DFT results

[r²SCAN+U] V4O5F7 (P1, #1): distance to the next valence band of its spin = 0.13 eV
[r²SCAN+rVV10 with HSE06 band edges] Ca2MgAs2 (Cmc21), Cr on Mg's site: transition level above valence band (+2/+1) = 0.07 eV, transition level below conduction band (+2/+1) = 1.83 eV, transition level above valence band (+1/0) = 0.47 eV, transition level below conduction band (+1/0) = 1.43 eV, transition level above valence band (0/-1) = 0.96 eV, transition level below conduction band (0/-1) = 0.94 eV
[r2SCAN] Al3LaSrO7 (Cmm2, #35): electron mass (along a) = 0.49 m_e, electron mass (along c) = 0.53 m_e, electron mass (along b) = 0.54 m_e
[WC] chalcopyrite CuBSe2, -3% biaxial strain parallel to (001): calculated band gap = 1.62 eV
[HSE06] BiCa2(101) (I4/mmm, #139), terminated by Ca over Bi, from the bulk band edges: surface ionization energy = 2.67 eV
[PBEsol] LaPdNi3B (P6/mmm), Co substituting for Ni, 1 in 18: density of states within about 0.4 eV of the Fermi level = 0.444 states/eV per atom
[r2SCAN] ZnAuMg (I4mm, #107): permittivity at 633 nm (ε1) = -11, permittivity at 633 nm (ε2) = 17
[HSE06] CsKZn2Sb2 (P-3m1): calculated least direct gap = 1.31 eV, calculated band gap with spin-orbit coupling = 1.07 eV, calculated least direct gap with spin-orbit coupling = 1.09 eV
[HSE06] GaCdAgTe2Se (Cc, #9): calculated smallest direct gap = 0.986 eV
[r²SCAN+rVV10] C4H10N8O8 (P21/c, #14): electron effective mass = 6.90 m_e
[r²SCAN+rVV10] BiY4As3 (P63/mmc, #194): states at the Fermi level per eV per atom of its element (Y 4d) = 0.26, states at the Fermi level per eV per atom of its element (Bi 6s) = 0.002, states at the Fermi level per eV per atom of its element (Bi 6p) = 0.39, states at the Fermi level per eV per atom of its element (As 4s) = 0.001, states at the Fermi level per eV per atom of its element (As 4p) = 0.044
[r2SCAN] YNi2Si2 (I4/mmm): shear modulus = 79 GPa, Young's modulus = 200 GPa
[r²SCAN+rVV10] Gd2TeS2 (P-3m1): volume = 26.9 Å³/atom
[r2SCAN] BiInAu2Ba (I-4m2, #119), In-site Ga (Ga_In), substitution level 1/5: density of states within about 0.4 eV of the Fermi level = 0.443 states/eV per atom
[r²SCAN+rVV10] InGeAsO6 (P321), (11-21) surface (remark: about 0.4 eV more on a face of like energy): surface semilocal electron affinity = 5.57 eV, surface semilocal ionisation energy = 8.09 eV
[r²SCAN+rVV10] film of tetragonal Fe2B(101) on rhombohedral MgCN2(01-12): shortest distance across = 2.06 Å, interface dipole = 1.21 eV
[r2SCAN] Sc4Y2Si6O21 (P21/c, #14): density = 3.66 g/cm³, energy above competing phases = 9 meV/atom, cohesive energy = 6.85 eV/atom
[GFN1-xTB (tight binding)] AgCuMgI4 (Aem2, #39): bulk modulus = 16 GPa
[r²SCAN+rVV10] 1T-vanadium disulfide (P-3m1, #164): highest mode slope = 5.2 cm-1/GPa, highest mode Gruneisen parameter = 0.47, least Gruneisen parameter of modes from 50 cm-1 = 0.47, bulk modulus = 35 GPa
[r2SCAN] PrZnAl (C2/m), (20-1) surface: surface energy = 0.95 J/m2
[r²SCAN+D3(BJ)] CuAu-ordered CuAlSe2 (P-4m2): lowest optical phonon at the zone centre (negative if imaginary) = 51.15 cm⁻¹
[r²SCAN+rVV10] film of cubic Si(100) on tetragonal ZnSnP2(100), lattice match 3: shortest distance across = 2.28 Å
[r2SCAN] Cu3Sn (I4/mmm), (001) surface, ending in half a plane of CuSn over 2 Cu: work function = 4.59 eV
[HSEsol] Zn5Au(010) (P21/m, #11), thickness t = 12.0 Å: calculated band gap = 0.00 eV